Calculations on Er3Ir3Ga8 [Immm] with r2SCAN meta-GGA yield an elastic stiffness C11 of 200 GPa, an elastic stiffness C12 of 75.6 GPa, an elastic stiffness C13 of 75.9 GPa, an elastic stiffness C22 of 167 GPa, an elastic stiffness C23 of 80.9 GPa and an elastic stiffness C33 of 191 GPa.
Calculations on YVFe11 [Imm2] with r2SCAN meta-GGA yield an elastic stiffness C11 of 247 GPa, an elastic stiffness C12 of 96.0 GPa, an elastic stiffness C13 of 86.9 GPa, an elastic stiffness C22 of 259 GPa, an elastic stiffness C23 of 77.2 GPa and an elastic stiffness C33 of 266 GPa.